According to DFT (PBEsol), Li7Nb12S24 in P-1 has a conventional cell volume (43 atoms) of 737.6 Å³ and a volume per atom of 17.15 Å³.

At the DFT (PBEsol) level, In2GaAlN4 in P-42m shows a conventional cell volume of 104.3 Å³ and a number of formula units Z of 1.

According to r2SCAN+rVV10, triclinic Al₃GaO₆ in No. 2 has a conventional cell volume of 190.8 Å³ and a number of formula units Z of 2.

According to PET-OMat-S (machine-learned potential), orthorhombic Co₆GaTi₂Sc₃ in No. 71 has a conventional cell volume (Z = 2) of 333.4 Å³.